Calculated properties

Within r2SCAN+rVV10, C11H8F7N2O3PS (Pc, monoclinic) is found to have an average Bader volume per C atom of 9.5 Å³, an average Bader volume per H atom of 5.3 Å³, an average Bader volume per P atom of 2.6 Å³, an average Bader volume per O atom of 17.7 Å³, an average Bader volume per N atom of 11.0 Å³ and an average Bader volume per S atom of 4.7 Å³. Ho3CuGeS7 (P63) was studied in r2SCAN, where its average Bader volume per Ho atom equals 15.2 Å³, its average Bader volume per Cu atom equals 12.8 Å³, its average Bader volume per Ge atom equals 11.7 Å³ and its average Bader volume per S atom equals 24.5 Å³. Zn2Ga6Sn (P4/mmm) was studied in r2SCAN, where its average Bader volume per Zn atom equals 16.2 Å³, its average Bader volume per Ga atom equals 17.9 Å³ and its average Bader volume per Sn atom equals 25.6 Å³. Cd1 F6 Li1 Sb1 (P312, trigonal) was studied in r2SCAN, where its average Bader volume per Li atom equals 3.1 Å³, its average Bader volume per Cd atom equals 14.3 Å³, its average Bader volume per Sb atom equals 15.5 Å³ and its average Bader volume per F atom equals 15.1 Å³. the palladium gallium antimonide PdGaSb (P42/mmc, tetragonal) was studied in r2SCAN, where its average Bader volume per Pd atom equals 20.1 Å³, its average Bader volume per Ga atom equals 17.7 Å³ and its average Bader volume per Sb atom equals 24.3 Å³. Within r2SCAN+U, the lithium indium uranium bromide LiInUBr6 (P-31c, trigonal) is found to have an average Bader volume per Li atom of 4.1 Å³, an average Bader volume per In atom of 32.5 Å³, an average Bader volume per U atom of 20.4 Å³ and an average Bader volume per Br atom of 41.7 Å³. Ni2ZnGa intermetallic (Fm-3m, cubic) was studied in r2SCAN, where its average Bader volume per Ni atom equals 12.0 Å³, its average Bader volume per Zn atom equals 10.9 Å³ and its average Bader volume per Ga atom equals 12.0 Å³. B1 Cu1 Se2 (Pna21, orthorhombic) was studied in r2SCAN, where its average Bader volume per Cu atom equals 14.1 Å³, its average Bader volume per B atom equals 7.2 Å³ and its average Bader volume per Se atom equals 23.3 Å³. C1 Ca1 O5 Te1 (Pbca, orthorhombic) was studied in r2SCAN, where its average Bader volume per Ca atom equals 11.8 Å³, its average Bader volume per C atom equals 3.1 Å³, its average Bader volume per Te atom equals 17.2 Å³ and its average Bader volume per O atom equals 14.1 Å³. Au6In intermetallic (P4/mmm, tetragonal) was studied in r2SCAN, where its average Bader volume per Au atom equals 20.1 Å³ and its average Bader volume per In atom equals 15.0 Å³. Within r2SCAN+rVV10, C6H12CuN2O4 (P21/c, monoclinic) is found to have an average Bader volume per N atom of 10.1 Å³, an average Bader volume per H atom of 5.4 Å³, an average Bader volume per Cu atom of 10.2 Å³, an average Bader volume per C atom of 7.0 Å³ and an average Bader volume per O atom of 15.6 Å³. the lead aluminum iridium oxide PbAlIrO6 (P-31c, trigonal) was studied in r2SCAN, where its average Bader volume per Pb atom equals 14.8 Å³, its average Bader volume per Al atom equals 3.1 Å³, its average Bader volume per Ir atom equals 11.0 Å³ and its average Bader volume per O atom equals 12.2 Å³. Within r2SCAN+rVV10, KIn(C2O4)2·4H2O (I41/a) is found to have an average Bader volume per K atom of 19.0 Å³, an average Bader volume per In atom of 11.1 Å³, an average Bader volume per H atom of 2.0 Å³, an average Bader volume per C atom of 5.3 Å³ and an average Bader volume per O atom of 16.6 Å³. Within r2SCAN, LiAlSi2O6·H2O (P1, triclinic) is found to have an average Bader volume per Li atom of 3.1 Å³, an average Bader volume per Al atom of 3.5 Å³, an average Bader volume per H atom of 2.4 Å³, an average Bader volume per Si atom of 2.7 Å³ and an average Bader volume per O atom of 18.5 Å³. Within r2SCAN, the sodium silver sulfide Na3AgS2 (Ibam, orthorhombic) is found to have an average Bader volume per Na atom of 9.9 Å³, an average Bader volume per Ag atom of 29.6 Å³ and an average Bader volume per S atom of 39.5 Å³. pyrochlore-type PbTcO3 was studied in r2SCAN, where its average Bader volume per Pb atom equals 23.8 Å³, its average Bader volume per Tc atom equals 10.1 Å³ and its average Bader volume per O atom equals 11.9 Å³. Within r2SCAN, Sc2SnO (Pnma) is found to have an average Bader volume per Sc atom of 12.5 Å³, an average Bader volume per Sn atom of 40.3 Å³ and an average Bader volume per O atom of 12.5 Å³. Within r2SCAN+rVV10, Rb2 S1 Se2 (Cmc21, orthorhombic) is found to have an average Bader volume per Rb atom of 28.8 Å³, an average Bader volume per Se atom of 38.1 Å³ and an average Bader volume per S atom of 28.5 Å³. Ti5VAu2 intermetallic (P-4m2, tetragonal) was studied in r2SCAN, where its average Bader volume per Ti atom equals 12.2 Å³, its average Bader volume per V atom equals 14.6 Å³ and its average Bader volume per Au atom equals 26.8 Å³. Within r2SCAN, ZrMn2Ga5 intermetallic (I4/mmm, tetragonal) is found to have an average Bader volume per Zr atom of 14.8 Å³, an average Bader volume per Mn atom of 12.6 Å³ and an average Bader volume per Ga atom of 16.8 Å³. BaIn3Al intermetallic (I4mm, tetragonal) was studied in r2SCAN, where its average Bader volume per Ba atom equals 29.2 Å³, its average Bader volume per In atom equals 30.8 Å³ and its average Bader volume per Al atom equals 20.2 Å³. the tantalum iron aluminum carbide Ta3FeAl2C (Fd-3m, cubic) was studied in r2SCAN, where its average Bader volume per Ta atom equals 15.1 Å³, its average Bader volume per Fe atom equals 21.2 Å³, its average Bader volume per Al atom equals 9.5 Å³ and its average Bader volume per C atom equals 11.3 Å³. Eu2Co3O8 (C2/m) was studied in r2SCAN+U, where its average Bader volume per Eu atom equals 15.9 Å³, its average Bader volume per Co atom equals 7.1 Å³ and its average Bader volume per O atom equals 11.9 Å³. OsCl2F2 (Cmmm) was studied in r2SCAN+rVV10, where its average Bader volume per Os atom equals 13.2 Å³, its average Bader volume per Cl atom equals 22.7 Å³ and its average Bader volume per F atom equals 14.3 Å³.